DFT results

Crystal & Symmetry & Method & Result \\
\hline
Ti$_{5}$AlI$_{2}$ & No. 139 & PBE+D3(BJ) & cell volume V (Z = 2) 336.9 Å³ \\
PbGeC$_{2}$ & No. 115 & PBE & cell volume V (Z = 1) 62.18 Å³ \\
NbGaF$_{3}$ & No. 221 & r2SCAN-L & unit-cell volume 76.26 Å³; number of atoms in the cell 5 \\
Mg$_{3}$Ag$_{4}$Al$_{4}$ & No. 71 & r²SCAN & cell volume V 416.5 Å³; number of formula units Z 2 \\
CrTh$_{2}$N$_{3}$ & No. 71 & r²SCAN & unit cell volume (Z = 2) 175.7 Å³ \\
SmRhBi & No. 189 & r²SCAN & unit cell volume 206.4 Å³; number of atoms in the cell 9 \\
Cs$_{5}$Sr$_{2}$Sb$_{3}$ & No. 139 & PET-OMat-S+D3(BJ) (machine-learned potential) & volume of the conventional unit cell 955.5 Å³; number of atoms in the cell 20 \\
FeCu$_{5}$ & No. 38 & r²SCAN & unit-cell volume (Z = 2) 139.2 Å³ \\
Ti$_{6}$Fe$_{7}$Ga$_{16}$ & No. 139 & PBE & conventional cell volume 852.0 Å³; number of formula units Z 2 \\
Sc$_{2}$RuNi & No. 225 & PET-OMat-S (machine-learned potential) & unit cell volume 259.4 Å³; number of atoms in the cell 16 \\
NbTa$_{2}$Mo$_{5}$ & No. 139 & r²SCAN & unit cell volume (16 atoms) 262.5 Å³; volume per atom 16.41 Å³ \\
ordered GaTe$_{0.5}$Se$_{0.25}$S$_{0.25}$ & No. 156 & PBEsol+D3(BJ) & conventional cell volume 200.3 Å³; number of atoms in the cell 8 \\
2H beta-GaSe & - & SevenNet-0+D3(BJ) (machine-learned potential) & volume of the conventional unit cell 198.4 Å³; number of atoms in the cell 8; volume per atom 24.80 Å³ \\
Y6GaBCPb & P4mm & PET-OMAD-S (machine-learned potential) & cell volume V (Z = 1) 234.2 Å³; volume per atom 23.42 Å³ \\
La$_{2}$NiSnO$_{6}$ & No. 14 & r²SCAN & cell volume (20 atoms) 258.4 Å³ \\
Mg4CuSe5 & I4/mmm & PBEsol & unit cell volume 388.7 Å³; number of atoms in the cell 20 \\